DFT results

GeSb4S7 (space group P21/m) by HSE06 + spin-orbit coupling => intrinsic electron or hole concentration at 900 K 6.1e+15 cm^-3
SrCaP$_2$ (space group P$\bar{6}$2m) by r²SCAN + spin-orbit coupling (remark: The undoped crystal's own electrons and holes change the coefficient by 10 μV/K or more up to 10¹⁹ per cm³ at 900 K, and the second set's often at heavier doping and lower temperature too. Those values hang on the gap, and on giving electrons and holes the same relaxation time. r2SCAN usually makes a gap too narrow. HSE06 gives these bands a gap of 1.11 eV) => intrinsic electron or hole concentration at 600 K 6.2e+16 cm^-3, intrinsic electron or hole concentration at 900 K 1.5e+18 cm^-3
Ge$_5$As$_2$Te$_8$ (space group P$\bar{3}$m1) by HSE06 + spin-orbit coupling => intrinsic electron or hole concentration at 300 K 4.2e+17 cm^-3, intrinsic electron or hole concentration at 600 K 5e+18 cm^-3, intrinsic electron or hole concentration at 900 K 2.1e+19 cm^-3
TiRuRhGa (space group F-43m) by r²SCAN + spin-orbit coupling (remark: The undoped crystal's own electrons and holes change the coefficient by 10 μV/K or more up to 10²⁰ per cm³ at 300 K, up to 10²⁰ at 600 K and up to 10²⁰ at 900 K, and the second set's often at heavier doping and lower temperature too. Those values, of which some even have their sign reversed, hang on the overlap, and on giving electrons and holes the same relaxation time. HSE06 gives these bands a gap of 0.09 eV) => intrinsic electron or hole concentration at 300 K 1.4e+20 cm^-3, intrinsic electron or hole concentration at 600 K 2e+20 cm^-3, intrinsic electron or hole concentration at 900 K 2.9e+20 cm^-3
LaCuOTe (space group P4/nmm) by r²SCAN + spin-orbit coupling => intrinsic electron or hole concentration at 600 K 1.2e+14 cm^-3, intrinsic electron or hole concentration at 900 K 1.9e+16 cm^-3
LaInTe$_2$ (space group Amm2) by r²SCAN + spin-orbit coupling (remark: The undoped crystal's own electrons and holes change the coefficient by 10 μV/K or more up to 10¹⁹ per cm³ at 600 K and up to 10²⁰ at 900 K, and the second set's often at heavier doping and lower temperature too. Those values, of which some even have their sign reversed, hang on the gap, and on giving electrons and holes the same relaxation time. r2SCAN usually makes a gap too narrow. HSE06 gives these bands a gap of 0.41 eV) => intrinsic electron or hole concentration at 300 K 5.8e+16 cm^-3, intrinsic electron or hole concentration at 600 K 2.5e+18 cm^-3, intrinsic electron or hole concentration at 900 K 1.2e+19 cm^-3
AgRhSe$_2$ (space group R$\bar{3}$m) by HSE06 + spin-orbit coupling => intrinsic electron or hole concentration at 600 K 8.3e+16 cm^-3, intrinsic electron or hole concentration at 900 K 1.6e+18 cm^-3
MgHg$_3$S$_4$ (space group P$\bar{4}$3m) by r²SCAN + spin-orbit coupling (remark: The undoped crystal's own electrons and holes change the coefficient by 10 μV/K or more up to 10¹⁹ per cm³ at 900 K, and the second set's often at heavier doping and lower temperature too. Those values hang on the gap, and on giving electrons and holes the same relaxation time. r2SCAN usually makes a gap too narrow. HSE06 gives these bands a gap of 1.36 eV) => intrinsic electron or hole concentration at 600 K 1.6e+16 cm^-3, intrinsic electron or hole concentration at 900 K 3.8e+17 cm^-3
SrAgScS$_3$ (space group P2$_1$/m) by r²SCAN + spin-orbit coupling (remark: The undoped crystal's own electrons and holes change the coefficient by 10 μV/K or more up to 10¹⁸ per cm³ at 900 K, and the second set's often at heavier doping and lower temperature too. Those values hang on the gap, and on giving electrons and holes the same relaxation time. r2SCAN usually makes a gap too narrow. HSE06 gives these bands a gap of 1.61 eV) => intrinsic electron or hole concentration at 600 K 5.3e+15 cm^-3, intrinsic electron or hole concentration at 900 K 2.5e+17 cm^-3
CuHg2InS4 (space group Pmn21) by r²SCAN + spin-orbit coupling (remark: The undoped crystal's own electrons and holes change the coefficient by 10 μV/K or more up to 10¹⁹ per cm³ at 300 K, up to 10²⁰ at 600 K and up to 10²⁰ at 900 K, and the second set's often at heavier doping and lower temperature too. Those values, of which some even have their sign reversed, hang on the gap, and on giving electrons and holes the same relaxation time. r2SCAN usually makes a gap too narrow. HSE06 gives these bands a gap of 0.73 eV) => intrinsic electron or hole concentration at 300 K 1.2e+18 cm^-3, intrinsic electron or hole concentration at 600 K 6e+18 cm^-3, intrinsic electron or hole concentration at 900 K 1.6e+19 cm^-3
orthorhombic Cu₂HgSnTe₂S₂ (space group Fmm2, no. 42) by HSE06 + spin-orbit coupling => intrinsic electron or hole concentration at 300 K 3.9e+16 cm^-3, intrinsic electron or hole concentration at 600 K 1.5e+18 cm^-3, intrinsic electron or hole concentration at 900 K 7.1e+18 cm^-3
Ga$_2$SnTe (space group I$\bar{4}$2d) by r²SCAN + spin-orbit coupling (remark: The undoped crystal's own electrons and holes change the coefficient by 10 μV/K or more up to 10¹⁹ per cm³ at 600 K and up to 10¹⁹ at 900 K, and the second set's often at heavier doping and lower temperature too. Those values, of which some even have their sign reversed, hang on the gap, and on giving electrons and holes the same relaxation time. r2SCAN usually makes a gap too narrow. HSE06 gives these bands a gap of 0.56 eV) => intrinsic electron or hole concentration at 300 K 1.4e+16 cm^-3, intrinsic electron or hole concentration at 600 K 4.1e+17 cm^-3, intrinsic electron or hole concentration at 900 K 2.8e+18 cm^-3